Computed values

With r2SCAN, from the optical spectrum, we obtain for YSnI (P4/nmm, No. 129) a conduction-electron plasma energy of 3.05 eV. Calculations on HoNiCu4 (Cmmm, No. 65) with r2SCAN, from the optical spectrum yield a conduction-electron plasma energy of 5.11 eV. Calculations on Sr3La4C14 (Immm) with r2SCAN, from the optical spectrum yield a conduction-electron plasma energy of 4.10 eV. With r2SCAN, from the optical spectrum, we obtain for Li2PdAl (F-43m, No. 216) (wavelength: 633, thickness: 10) a conduction-electron plasma energy of 7.63 eV.